r2SCAN, of the electrons alone, at long wavelengths predicts that orthorhombic TlAgSe (Pnma) has a double refraction of 0.268 and a real part of the refractive index of 3.685. PET-MAD-S 1.6 (machine-learned potential) predicts that trigonal WAlC2 (P3m1) has a lowest zone-centre optic mode frequency (negative when imaginary) of 220.8 cm^-1. As measured, Li2WO4 (hexagonal, R-3) has a formation enthalpy of -1603.7 kJ/mol (298 K). r2SCAN predicts that Li2WO4-IV (C2/c) has a ΔH_f of -2.42 eV/atom. r2SCAN gives Ba3MnO4 (Fm-3m) a total magnetic moment per atom of 0.12 Bohr magnetons per atom. r2SCAN gives L12 LaPd3 (Pm-3m) (-2.4% biaxial strain in the (001) plane) a ρ_0λ within the basal plane of 19.06 10⁻¹⁶ Ω m², a c-axis resistivity–mean free path product of 18.14 10⁻¹⁶ Ω m², a strain energy of 11.22 meV atom⁻¹ and a mean in-plane stress σ_∥ (positive = tensile) of -4.470 GPa. r2SCAN+U gives KV2O4 (Immm) a ρ_calc of 3.99 g/cm³, an E_hull (compound itself excluded from the hull) of 69 meV atom⁻¹ and a D(E_F) of 0.29 per eV per atom. r2SCAN predicts that trigonal Sc2WO6 (P-31m) (remark: without LO-TO splitting) has a highest optical phonon frequency at Γ of 846 cm^-1. PET-OMat-S (machine-learned potential) gives cubic Mo3Ti (Pm-3n) a Voigt–Reuss–Hill shear modulus of 88.70 GPa, a Young's modulus (Voigt–Reuss–Hill average) of 232.4 GPa, a C11 of 384.0 GPa, a C12 of 113.6 GPa, a C44 of 66.46 GPa and a Poisson's ratio (Voigt–Reuss–Hill average) of 0.310. PBEsol predicts that HfTi2NbN4 (P-6m2) (on the lattice of HfZr2NbN4) has a ρ_ph(300 K) in the ab plane of 175.8 μΩ-cm, a ρ_c (phonon-limited, 300 K) of 31.24 μΩ-cm, a total EPC strength λ of 0.839 and an electronic mean free path ℓ at 300 K of 2.281 nm. PBEsol predicts that tetragonal WVGeSi3 (P4mm) has a ΔH_f of -0.40 eV/atom. r2SCAN gives tetragonal Ba2CrWO6 (I4/mmm) a max. atomic moment of 2.95 μB, a volume magnetization μ_0M of 0.00 T and an energy by which FM order is favored over the best competing order of -39 meV per magnetic atom. PBE gives orthorhombic BaCa2Au3 (Cmcm) a ρ_calc of 7.72 g/cm³, an E_hull (compound itself excluded from the hull) of 38 meV atom⁻¹, a cohesive energy E_c of 3.23 eV/atom and a D(E_F) of 0.47 per eV per atom. r2SCAN predicts that Ni4Cu3Al9 (Pm-3m) has a ρ_calc of 5.52 g/cm³, a cohesive energy E_c of 4.29 eV/atom and a D(E_F) of 0.20 per eV per atom. When TaSi2 (P6222) is measured, the plasma energy is 2.6 eV (optical). r2SCAN, from the Fermi surface gives C40 TaSi2 (P6222) a directionally averaged Drude plasma energy of 3.65 eV. PBEsol predicts that trigonal MoTa2C3 (P-3m1) has an electronic density of states near the Fermi level (within about 0.2 eV) of 0.405 states/eV per atom, a Voigt–Reuss–Hill shear modulus of 210.7 GPa, a Young's modulus (Voigt–Reuss–Hill average) of 525.8 GPa, a C11 of 610.5 GPa, a C12 of 186.2 GPa and a C13 of 244.6 GPa. In the lab, Na2ZrO3 (C2/c) shows a density of 4 g/cm³. r2SCAN+rVV10 gives Na2ZrO3 (C2/m) a ρ_calc of 4.18 g/cm³, an E_hull (compound itself excluded from the hull) of -173 meV atom⁻¹ and a cohesive energy E_c of 5.65 eV/atom.